Q: What does GGA-PBEsol give for rhombohedral Hf5CP4 (R-3m, #166)?
A: The unit-cell volume (hexagonal axes) is 489.5 Å³ and the number of atoms in the cell is 30.

Task: estimate the GGA-PBEsol result for monoclinic SrMgZnAgSi2 (Cm, #8).
Answer: unit cell volume 237.9 Å³ and number of formula units Z 2

Task: estimate the PET-OMat-S (machine-learned potential) result for rhombohedral TaSiC2 (R3m, #160).
Answer: unit-cell volume (hexagonal axes, Z = 3) 148.9 Å³ and volume per atom 12.41 Å³

Task: estimate the r²SCAN+rVV10 result for Zn3MoN4 (Pmn21).
Answer: volume of the conventional unit cell 191.8 Å³ and number of atoms in the cell 16